Simulation summary

Task: estimate the DFT-r2SCAN result for La2Rh3InGe4 in P-4m2.
Answer: reflectance (450 nm) 44 %, reflectance (550 nm) 44 %, reflectance (633 nm) 43 % and reflectance (650 nm) 44 %

Q: What does r²SCAN with spin–orbit coupling give for mobile holes (h⁺) in rhombohedral Bi₆MoO₁₂ in R3̄, No. 148?
A: The Seebeck coefficient at 900 K (doping 1e+18 per cm³) is 718 μV/K, the Seebeck coefficient at 900 K (doping 1e+19 per cm³) is 519 μV/K, the Seebeck coefficient at 900 K (doping 1e+20 per cm³) is 324 μV/K and the Seebeck coefficient at 900 K (doping 1e+21 per cm³) is 141 μV/K.